Cr3PdB3 (No. 63)
functional: r2SCAN meta-GGA
remark: metallic, and in good metals electrons carry most of the heat
B/G ratio: 1.35
speed of sound (longitudinal): 6.95 km/s
transverse sound velocity: 4.25 km/s
average acoustic velocity: 4.69 km/s
θD: 647 K
minimum lattice thermal conductivity κ_min: 1.8 W/(m·K)

P4mm PbTiO3(100) on I4mm BaSrTi2O6(110) [perovskite (100)]
functional: r2SCAN+rVV10
work of interfacial separation: 2.69 J/m²
closest atomic contact across the interface: 1.97 angstrom
interface dipole barrier: 2.83 eV